Task: estimate the GGA-PBEsol result for ZrNb4Mn5 (space group P4/mmm).
Answer: volume of the conventional unit cell (10 atoms) 141.8 Å³ and volume per atom 14.18 Å³

Q: What does r2SCAN+rVV10 give for Zr2PtSb4 (zirconium platinum antimonide) (space group #11)?
A: The volume of the conventional unit cell (28 atoms) is 636.4 Å³.

Task: estimate the rMS-RPBEl result for K2CN2 (space group #12).
Answer: volume of the conventional unit cell 199.1 Å³ and number of formula units Z 2

Q: What does r²SCAN give for RhZr2Se6 (space group P-31m)?
A: The volume of the conventional unit cell is 226.7 Å³, the number of atoms in the cell is 9 and the volume per atom is 25.19 Å³.